Simulation summary

| compound | space group | theory | result |
|---|---|---|---|
| FeInPd6 | No. 123 | r2SCAN + SOC | magnetic anisotropy constant -0.23 MJ/m³; magnetic anisotropy energy -0.17 meV per magnetic atom; spin magnetisation 0.44 T |
| CoIr | No. 141 | r2SCAN + SOC | magnetic anisotropy constant -25.4 MJ/m³; magnetic anisotropy energy -4.0 meV per magnetic atom; spin magnetisation 0.85 T |
| Fe2TiIn | P4/mmm | r2SCAN + SOC | magnetic anisotropy constant 1.76 MJ/m³; magnetic anisotropy energy 0.33 meV per magnetic atom; magnetic anisotropy field 6.4 T; magnetic hardness parameter 2.17; bound on the energy product 93 kJ/m³; spin magnetisation 0.69 T |
| Fe8La3Mn | No. 160 | r2SCAN + SOC | magnetic anisotropy constant 0.46 MJ/m³; magnetic anisotropy energy 0.064 meV per magnetic atom; magnetic anisotropy field 0.92 T; magnetic hardness parameter 0.60; bound on the energy product 319 kJ/m³; spin magnetisation 1.27 T |